DFT results

compound  space group  system  theory  remark  result
TiTaTe4  P2/m  -  r2SCAN+rVV10  -  DOS(E_F) (with SOC) 0.54 per eV per atom
C16H14CuIN2S3  P-1, no. 2  H-site vacancy (V_{H}), atomic position 2i: 0.18, 0.92, 0.2  r2SCAN+rVV10 with HSE06 band edges  further charges may be stable  N_unpaired (q = 0) 1; N_unpaired (q = -1) 0.00
InPt6Fe  P4/mmm, no. 123  -  r2SCAN  -  cell volume per atom 15 Å3/atom
TlYTe2  R-3m  (0001) surface, ending in half a plane of Tl over Te  r2SCAN+rVV10  -  calculated E_g(surface) 0.77 eV